r2SCAN+U shifted to the HSE06 gap run on Gd₂FeSbO₇ (space group Imma, No. 74) finished: refractive index n_a at 589 nm = 2.15, refractive index at 589 nm for light polarized along b = 2.08, RI at 589 nm (along c) = 2.10